First-principles data

According to DFT-r2SCAN, Sr5Au2In (space group I4/mcm, No. 140) has a Drude plasma frequency of 2.18 eV, a root-mean-square Fermi velocity of 3.26 ×10⁵ m/s, a figure of merit ρ_0λ of 36.2 ×10⁻¹⁶ Ω m², a lowest plasma frequency ω_p of 1.97 eV, a maximum Drude plasma frequency of 2.28 eV and a product of resistivity and electron mean free path along the most favourable axis of 33.4 ×10⁻¹⁶ Ω m².
At the r2SCAN+rVV10 level, La6Ge2PSe3 (space group C2/m) shows a Drude plasma frequency of 2.69 eV, a root-mean-square Fermi velocity of 5.99 ×10⁵ m/s, a figure of merit ρ_0λ of 41.2 ×10⁻¹⁶ Ω m², a lowest plasma frequency ω_p of 2.51 eV, a maximum Drude plasma frequency of 2.81 eV and a product of resistivity and electron mean free path along the most favourable axis of 36.8 ×10⁻¹⁶ Ω m².
According to DFT-r2SCAN, Ba2Pt4AgIn3 (space group P-4m2, No. 115) has a Drude plasma frequency of 4.14 eV, a root-mean-square Fermi velocity of 5.79 ×10⁵ m/s, a figure of merit ρ_0λ of 17.7 ×10⁻¹⁶ Ω m², a lowest plasma frequency ω_p of 2.85 eV, a maximum Drude plasma frequency of 4.65 eV and a product of resistivity and electron mean free path along the most favourable axis of 14.3 ×10⁻¹⁶ Ω m².
At the DFT-r2SCAN level, TmNiGe3 (space group Cmmm, No. 65) shows a Drude plasma frequency of 4.23 eV, a root-mean-square Fermi velocity of 7.05 ×10⁵ m/s, a figure of merit ρ_0λ of 20.9 ×10⁻¹⁶ Ω m², a lowest plasma frequency ω_p of 2.59 eV, a maximum Drude plasma frequency of 4.94 eV and a product of resistivity and electron mean free path along the most favourable axis of 15.4 ×10⁻¹⁶ Ω m².
According to DFT-r2SCAN, AgPtO3 (space group R-3, No. 148) has a Drude plasma frequency of 1.75 eV, a root-mean-square Fermi velocity of 1.79 ×10⁵ m/s, a figure of merit ρ_0λ of 30.3 ×10⁻¹⁶ Ω m², a lowest plasma frequency ω_p of 1.34 eV, a maximum Drude plasma frequency of 1.92 eV and a product of resistivity and electron mean free path along the most favourable axis of 25.8 ×10⁻¹⁶ Ω m².
According to DFT-r2SCAN, Rh4Ir2Pd (space group R-3m) has a Drude plasma frequency of 7.66 eV, a root-mean-square Fermi velocity of 5.05 ×10⁵ m/s, a figure of merit ρ_0λ of 4.68 ×10⁻¹⁶ Ω m², a lowest plasma frequency ω_p of 6.12 eV, a maximum Drude plasma frequency of 8.32 eV and a product of resistivity and electron mean free path along the most favourable axis of 4.00 ×10⁻¹⁶ Ω m².
At the DFT-r2SCAN level, YMg2ZnSn2 (space group Pmc2_1, No. 26) shows a Drude plasma frequency of 3.23 eV, a root-mean-square Fermi velocity of 5.09 ×10⁵ m/s, a figure of merit ρ_0λ of 26.0 ×10⁻¹⁶ Ω m², a lowest plasma frequency ω_p of 2.63 eV, a maximum Drude plasma frequency of 3.72 eV and a product of resistivity and electron mean free path along the most favourable axis of 19.2 ×10⁻¹⁶ Ω m².
At the DFT-r2SCAN level, ZrTi2Al4 (space group I4/mmm, No. 139) shows a Drude plasma frequency of 3.13 eV, a root-mean-square Fermi velocity of 3.54 ×10⁵ m/s, a figure of merit ρ_0λ of 18.8 ×10⁻¹⁶ Ω m², a lowest plasma frequency ω_p of 3.07 eV, a maximum Drude plasma frequency of 3.24 eV and a product of resistivity and electron mean free path along the most favourable axis of 18.1 ×10⁻¹⁶ Ω m².
At the r2SCAN+rVV10 level, PdPtTe3 (space group R-3) shows a Drude plasma frequency of 3.52 eV, a root-mean-square Fermi velocity of 5.20 ×10⁵ m/s, a figure of merit ρ_0λ of 21.7 ×10⁻¹⁶ Ω m², a lowest plasma frequency ω_p of 3.40 eV, a maximum Drude plasma frequency of 3.59 eV and a product of resistivity and electron mean free path along the most favourable axis of 21.1 ×10⁻¹⁶ Ω m².
At the DFT-r2SCAN level, Ca2Rh3IrSb4 (space group P-4m2, No. 115) shows a Drude plasma frequency of 3.74 eV, a root-mean-square Fermi velocity of 4.57 ×10⁵ m/s, a figure of merit ρ_0λ of 17.3 ×10⁻¹⁶ Ω m², a lowest plasma frequency ω_p of 1.63 eV, a maximum Drude plasma frequency of 4.43 eV and a product of resistivity and electron mean free path along the most favourable axis of 12.3 ×10⁻¹⁶ Ω m².
According to DFT-r2SCAN, Zr9O2N4 (space group P-3c1, No. 165) has a Drude plasma frequency of 2.67 eV, a root-mean-square Fermi velocity of 3.33 ×10⁵ m/s, a figure of merit ρ_0λ of 23.9 ×10⁻¹⁶ Ω m², a lowest plasma frequency ω_p of 2.47 eV, a maximum Drude plasma frequency of 3.02 eV and a product of resistivity and electron mean free path along the most favourable axis of 18.7 ×10⁻¹⁶ Ω m².
According to DFT-r2SCAN, Ta3V8Al (space group R3m) has a Drude plasma frequency of 2.62 eV, a root-mean-square Fermi velocity of 1.91 ×10⁵ m/s, a figure of merit ρ_0λ of 14.8 ×10⁻¹⁶ Ω m², a lowest plasma frequency ω_p of 2.38 eV, a maximum Drude plasma frequency of 2.73 eV and a product of resistivity and electron mean free path along the most favourable axis of 13.6 ×10⁻¹⁶ Ω m².
According to DFT-r2SCAN, La8RuIr2Pd (space group P2/m, No. 10) has a Drude plasma frequency of 2.36 eV, a root-mean-square Fermi velocity of 2.87 ×10⁵ m/s, a figure of merit ρ_0λ of 27.5 ×10⁻¹⁶ Ω m², a lowest plasma frequency ω_p of 2.28 eV, a maximum Drude plasma frequency of 2.45 eV and a product of resistivity and electron mean free path along the most favourable axis of 25.8 ×10⁻¹⁶ Ω m².
According to DFT-r2SCAN, La8Ni2Ru (space group C2/m, No. 12) has a Drude plasma frequency of 1.79 eV, a root-mean-square Fermi velocity of 2.00 ×10⁵ m/s, a figure of merit ρ_0λ of 34.0 ×10⁻¹⁶ Ω m², a lowest plasma frequency ω_p of 1.69 eV, a maximum Drude plasma frequency of 1.98 eV and a product of resistivity and electron mean free path along the most favourable axis of 29.1 ×10⁻¹⁶ Ω m².
At the DFT-r2SCAN level, Cu14AuAl (space group Amm2, No. 38) shows a Drude plasma frequency of 6.81 eV, a root-mean-square Fermi velocity of 8.51 ×10⁵ m/s, a figure of merit ρ_0λ of 9.52 ×10⁻¹⁶ Ω m², a lowest plasma frequency ω_p of 6.62 eV, a maximum Drude plasma frequency of 6.98 eV and a product of resistivity and electron mean free path along the most favourable axis of 9.24 ×10⁻¹⁶ Ω m².
At the DFT-r2SCAN level, Ti6VNi5 (space group P2/m, No. 10) shows a Drude plasma frequency of 2.89 eV, a root-mean-square Fermi velocity of 2.33 ×10⁵ m/s, a figure of merit ρ_0λ of 15.6 ×10⁻¹⁶ Ω m², a lowest plasma frequency ω_p of 2.19 eV, a maximum Drude plasma frequency of 3.22 eV and a product of resistivity and electron mean free path along the most favourable axis of 13.3 ×10⁻¹⁶ Ω m².
At the DFT-r2SCAN level, Mg2ZnGa (space group P4/mmm) shows a Drude plasma frequency of 9.42 eV, a root-mean-square Fermi velocity of 13.6 ×10⁵ m/s, a figure of merit ρ_0λ of 8.03 ×10⁻¹⁶ Ω m², a lowest plasma frequency ω_p of 9.16 eV, a maximum Drude plasma frequency of 9.55 eV and a product of resistivity and electron mean free path along the most favourable axis of 7.79 ×10⁻¹⁶ Ω m².
At the DFT-r2SCAN level, SrCa2MgPd (space group P4/mmm, No. 123) shows a Drude plasma frequency of 3.55 eV, a root-mean-square Fermi velocity of 5.38 ×10⁵ m/s, a figure of merit ρ_0λ of 22.6 ×10⁻¹⁶ Ω m², a lowest plasma frequency ω_p of 3.42 eV, a maximum Drude plasma frequency of 3.79 eV and a product of resistivity and electron mean free path along the most favourable axis of 19.8 ×10⁻¹⁶ Ω m².
At the DFT-r2SCAN level, Ta2WRh (space group P4/mmm) shows a Drude plasma frequency of 5.13 eV, a root-mean-square Fermi velocity of 4.95 ×10⁵ m/s, a figure of merit ρ_0λ of 9.81 ×10⁻¹⁶ Ω m², a lowest plasma frequency ω_p of 4.97 eV, a maximum Drude plasma frequency of 5.45 eV and a product of resistivity and electron mean free path along the most favourable axis of 8.81 ×10⁻¹⁶ Ω m².
At the DFT-r2SCAN level, HoCo2Si2 (space group I4/mmm, No. 139) shows a Drude plasma frequency of 4.05 eV, a root-mean-square Fermi velocity of 4.64 ×10⁵ m/s, a figure of merit ρ_0λ of 15.0 ×10⁻¹⁶ Ω m², a lowest plasma frequency ω_p of 3.46 eV, a maximum Drude plasma frequency of 5.03 eV and a product of resistivity and electron mean free path along the most favourable axis of 10.9 ×10⁻¹⁶ Ω m².
At the DFT-r2SCAN level, Y6Mg23 (space group Fm-3m, No. 225) shows a Drude plasma frequency of 2.13 eV, a root-mean-square Fermi velocity of 2.64 ×10⁵ m/s and a figure of merit ρ_0λ of 32.1 ×10⁻¹⁶ Ω m².
At the DFT-r2SCAN level, Zr5Ge3 (space group I4/mcm, No. 140) shows a Drude plasma frequency of 2.47 eV, a root-mean-square Fermi velocity of 2.20 ×10⁵ m/s, a figure of merit ρ_0λ of 19.7 ×10⁻¹⁶ Ω m², a lowest plasma frequency ω_p of 1.72 eV, a maximum Drude plasma frequency of 2.77 eV and a product of resistivity and electron mean free path along the most favourable axis of 16.0 ×10⁻¹⁶ Ω m².
According to DFT-r2SCAN, GdFe2Ge2 (space group I4/mmm) has a Drude plasma frequency of 3.96 eV, a root-mean-square Fermi velocity of 5.57 ×10⁵ m/s, a figure of merit ρ_0λ of 19.4 ×10⁻¹⁶ Ω m², a lowest plasma frequency ω_p of 3.73 eV, a maximum Drude plasma frequency of 4.38 eV and a product of resistivity and electron mean free path along the most favourable axis of 18.4 ×10⁻¹⁶ Ω m².
According to DFT-r2SCAN, SrRhZn3 (space group C2/m, No. 12) has a Drude plasma frequency of 3.95 eV, a root-mean-square Fermi velocity of 5.22 ×10⁵ m/s, a figure of merit ρ_0λ of 18.6 ×10⁻¹⁶ Ω m², a lowest plasma frequency ω_p of 2.12 eV, a maximum Drude plasma frequency of 4.94 eV and a product of resistivity and electron mean free path along the most favourable axis of 13.1 ×10⁻¹⁶ Ω m².